Simulation summary

r2SCAN meta-GGA run on SrMg8Ga4 in No. 139 finished: absorption of a small sphere in water (400 to 700 nm) = 10 μm²/μm³, absorption of a small sphere in water (700 to 1350 nm) = 2.4 μm²/μm³
r2SCAN meta-GGA run on CaZnAs2 in No. 129 finished: absorption of a small sphere in water (400 to 700 nm) = 13 μm²/μm³, absorption of a small sphere in water (700 to 1350 nm) = 9.3 μm²/μm³
r2SCAN meta-GGA run on Y2RhCuAl4 in No. 38 finished: absorption of a small sphere in water (400 to 700 nm) = 18 μm²/μm³, absorption of a small sphere in water (700 to 1350 nm) = 5.0 μm²/μm³
r2SCAN meta-GGA run on Pd3BiTe in No. 10 finished: absorption of a small sphere in water (400 to 700 nm) = 23 μm²/μm³, absorption of a small sphere in water (700 to 1350 nm) = 6.4 μm²/μm³
r2SCAN meta-GGA run on Y6TeS12 in No. 148 finished: absorption of a small sphere in water (400 to 700 nm) = 5.4 μm²/μm³, absorption of a small sphere in water (700 to 1350 nm) = 6.2 μm²/μm³
r2SCAN meta-GGA run on La2Au4Zn3Sn in No. 115 finished: absorption of a small sphere in water (400 to 700 nm) = 23 μm²/μm³, absorption of a small sphere in water (700 to 1350 nm) = 5.0 μm²/μm³
r2SCAN+rVV10 run on La6Ru2PtCl3 in C2/m finished: absorption of a small sphere in water (400 to 700 nm) = 13 μm²/μm³, absorption of a small sphere in water (700 to 1350 nm) = 7.6 μm²/μm³
r2SCAN meta-GGA run on Y3Pd2Cu in No. 11 finished: absorption of a small sphere in water (400 to 700 nm) = 24 μm²/μm³, absorption of a small sphere in water (700 to 1350 nm) = 6.4 μm²/μm³
r2SCAN meta-GGA run on Ru4Al3B2 in No. 123 finished: absorption of a small sphere in water (400 to 700 nm) = 11 μm²/μm³, absorption of a small sphere in water (700 to 1350 nm) = 5.3 μm²/μm³
r2SCAN+rVV10 run on Pd3Se4 in No. 166 finished: absorption of a small sphere in water (400 to 700 nm) = 19 μm²/μm³, absorption of a small sphere in water (700 to 1350 nm) = 3.0 μm²/μm³